| Compound | Space group | System | Theory | Remark | Result | measured |
|---|---|---|---|---|---|---|
| IrGe | #14 | at the lattice parameters of IrSi | DFT (PBEsol) | - | density of states within about 0.2 eV of the Fermi energy 0.132 states/eV per atom | - |
| NiGeO3 | R-3 | (0001) surface | r2SCAN+U+rVV10 | - | surface IP 5.77 eV | - |
| TaNb2Mn | P4/mmm | - | r2SCAN meta-GGA | - | interband ε2 at 0.5 eV 92; interband ε2 at 0.75 eV 63; interband ε2 at 1 eV 50; interband ε2 at 1.25 eV 43; interband ε2 at 1.5 eV 35; interband ε2 at 2 eV 21 | - |
| Zr4N3 | #65 | at the lattice parameters of Ti4N3 | HSE06 hybrid DFT | - | computed bandgap energy 0.00 eV | - |
| LaGa3SnS7 | P21/c | - | r2SCAN meta-GGA | - | Ga–S nearest-neighbor distance 2.21 Å; Sn–S nearest-neighbor distance 2.68 Å; La–S nearest-neighbor distance 2.93 Å | - |
| ZnNbO3F | #12 | at T = 300 K | r2SCAN meta-GGA | - | 50% quantile of the κL-weighted phonon frequency distribution for a 100 nm grain size 80 cm-1; 90% quantile of the κL-weighted phonon frequency distribution for a 100 nm grain size 331 cm-1 | - |
| Ti7Ga2 | #164 | - | r2SCAN meta-GGA | - | unscreened free-carrier plasma energy ħω_p 2.20 eV; lowest of the three principal unscreened plasma energies 2.03 eV; energy of the lowest plasmon mode 16.75 eV; fraction of incident sunlight absorbed by an opaque specimen 44 %; daylight transmission at 10 nm thickness 19 %; hyperbolic bandwidth 0.00 eV | - |
| Ti3Al5 | #42 | - | EAM (force field) | doubtful: it relaxed to a cell whose proportions differ from the given one's by over 8% | frequency of the lowest Γ-point optical mode (negative values denote imaginary frequencies) 89.43 cm-1 | - |
| Zn (0001) in contact with polar orthorhombic hafnia-structured HfO2 (210) | - | - | r2SCAN+rVV10 with HSE06 band edges | - | n-type SBH 2.39 eV | - |
| Cd4Cu2S5O | #12 | at a pressure of 7.5 GPa | DFT (PBEsol) | - | unit cell dimension a 5.377 Å; unit-cell parameter b 13.76 Å; lattice parameter c 5.388 Å; theoretical density 6.376 g cm⁻³; mean nearest-neighbour (NN) spacing 2.268 Å; shortest S nearest-neighbour distance 2.236 Å | - |
| Ba2Ca2BiPO | #107 | free holes | HSE06+SOC | - | absolute Seebeck coefficient S(T = 600 K) at doping level N = 1e+18 cm⁻³ 307 μV/K; absolute Seebeck coefficient S(T = 600 K) at doping level N = 1e+19 cm⁻³ 278 μV/K; absolute Seebeck coefficient S(T = 600 K) at doping level N = 1e+20 cm⁻³ 105 μV/K | - |
| Sc4ZrO4 | #87 | - | DFT (PBEsol) | - | C33 312.6 GPa; C44 85.34 GPa; VRH Poisson's ratio 0.272; isotropic aggregate VP 7.658 km/s; aggregate shear-wave velocity VS 4.285 km/s; Debye temperature derived from elastic moduli 617.4 K | - |
| CaAg2Ga | #62 | - | r2SCAN meta-GGA | - | Ag 4d PDOS per atom integrated over occupied states 9.8; EF-referenced center of mass of the occupied Ag 4d partial DOS -5.22 eV; Ga 4s PDOS per atom integrated over occupied states 1.5; EF-referenced center of mass of the occupied Ga 4s partial DOS -6.60 eV; Ga 4p PDOS per atom integrated over occupied states 3.1; EF-referenced center of mass of the occupied Ga 4p partial DOS -2.44 eV | - |
| Si8BC8P | #156 | - | HSE06 with spin-orbit coupling where it matters, averaged at 300 K, over all directions | - | average hole effective mass (HSE06) 0.71 m₀ | - |
| CdAu2Ga | #194 | - | DFT (PBEsol) | - | volume per atom 18.3 Å3/atom | - |
| (10-10)-oriented rhabdophane-type NdPO4 surface | - | - | r2SCAN meta-GGA | - | surface energy γ 0.63 J m-2 | - |
| orthorhombic GeS (100) covered by hexagonal CuAlO2 (10-10) | - | - | r2SCAN+rVV10 | - | work of interfacial separation 0.42 J m-2; shortest film–substrate distance 2.75 Å; interface dipole potential -0.07 eV | - |
| Np2H2I3Cl | #156 | - | r2SCAN+rVV10 | - | E_f -1.39 eV/atom | - |
| (201)-oriented Ag3VSe2S2 surface | #35 | terminated by 3 Ag, with Se beneath, from the bulk band edges | HSE06 hybrid DFT | - | surface IP 6.51 eV | - |
| delafossite YCuO2 | #166 | - | HSE06 hybrid DFT | - | computed bandgap energy 3.92 eV | YCuO2 (phase not stated): optical gap 3.5 eV |
| CuAlSe2 | #84 | - | HSE06+BSE | - | binding energy Eb of the lowest-energy direct exciton 0.534 eV; lowest bright exciton energy 3.582 eV; index of refraction n at a wavelength of 589 nm accounting for electron-hole attraction 2.449 | CuAlSe2 (chalcopyrite, I-42d): refractive index 2.6; CuAlSe2 (phase not stated): exciton binding energy 24 meV (single crystal, 10 K, A (Γ4) exciton, exciton reflectivity) |
| CaB4O6F2 | #2 | at T = 300 K | r2SCAN meta-GGA | - | thermal-conductivity-weighted median phonon group velocity 2.6 km/s | - |
| KRhNpSe3 | P21/m | - | r2SCAN+rVV10 | - | largest magnetic moment from the spin density integrated over an atomic sphere 3.41 μB | - |
| Mo3Ga4 | Immm | - | rev-vdW-DF2 | doubtful: it includes the strain energy of another functional's geometry | E_f 0.10 eV/atom | - |